Simulation summary

At the r²SCAN level, Ca6Te2Se3 (C2/m) (remark: doubtful) shows a hole mass (harmonic mean over directions) of 1.605 m_e.
At the r²SCAN level, Fe5Pd6Cu (Immm) shows a volume of 13.7 Å³/atom.
At the HSE level, triclinic CaGe2O5 (P-1, #2) (at 3 GPa) shows a change in volume of -2.394 %.
According to r2SCAN+rVV10, C8H6N3NaO2 (C2/c) has an electrons per atom (filled shells, H 1s) of 0.7 and a band centre from the valence band top (filled shells, H 1s) of -5.77 eV.
According to HSE, the Bi(4f7/2) photoemission peak of cubic TiBi12O20 (I23, #197) has a binding energy from the valence band top of 155.34 eV.
According to r²SCAN, triclinic OsSr4N4 (P-1, #2) has an energy of formation of -0.59 eV/atom.
According to r2SCAN+rVV10, a Ti2N(110)/ZnAl2S4(111) stack has a shortest distance across of 2.38 Å and an interface dipole of 0.000821 eV.
At the r²SCAN level, tetragonal AlIn2Mg9 (P4/mmm, #123) shows a volume of 21.7 Å³/atom.
At the r2SCAN + spin-orbit coupling level, InMo3Se3 (P63/m) (remark: The undoped crystal's own electrons and holes change the coefficient by 10 μV/K or more up to 10²⁰ per cm³ at 300 K, up to 10²⁰ at 600 K and up to 10²⁰ at 900 K, and the second set's often at heavier doping and lower temperature too. Those values, of which some even have their sign reversed, hang on the overlap, and on giving electrons and holes the same relaxation time. r2SCAN can close a real gap. HSE06 gives these bands no gap) shows a undoped Seebeck coefficient with scattering by density of states (600 K) of 1 μV/K.
At the r²SCAN level, tetragonal IrEuSi3 (I4mm, #107) shows a vibrational free energy (50 K) of 39 meV/atom, a vibrational free energy (100 K) of 36 meV/atom, a vibrational free energy (200 K) of 21 meV/atom, a vibrational free energy (298 K) of -5 meV/atom, a vibrational free energy (600 K) of -125 meV/atom and a vibrational free energy (1000 K) of -342 meV/atom.
At the r²SCAN level, triclinic GaPO3Se (P1, #1) shows an electron Frohlich coupling of 1.49, an electron polaron binding of 91 meV, an electron polaron mass of 0.62 m_e, a hole Frohlich coupling of 4.44, a hole polaron binding of 284 meV and a hole polaron mass of 15 m_e.
At the r2SCAN+U level, MnVSbO6 (Pbcn) shows a highest phonon frequency of 875 cm-1, a highest longitudinal phonon frequency at gamma of 862 cm-1, a mean phonon frequency of 398 cm-1, a Debye temperature of the mean phonon frequency of 763 K, a widest phonon gap of 0 cm-1 and a zero point energy of 73.9 meV/atom.
At the r2SCAN+rVV10 level, orthorhombic Rb2CsBr3 (Immm, #71) shows a mean electron mass of 0.39 m_e.
At the r²SCAN level, monoclinic Al4Y5 (C2/m, #12) shows a bulk modulus of 60 GPa.
According to r2SCAN + spin-orbit coupling, cubic RhBiSe (P2_13, #198) has a valence spin splitting of 210 meV and a conduction spin splitting of 7 meV.
At the r2SCAN+U level, triclinic CoMgGe2O6 (P-1, #2) shows a vibrational free energy (50 K) of 74 meV/atom, a vibrational free energy (100 K) of 73 meV/atom, a vibrational free energy (200 K) of 66 meV/atom, a vibrational free energy (298 K) of 52 meV/atom, a vibrational free energy (600 K) of -25 meV/atom and a vibrational free energy (1000 K) of -182 meV/atom.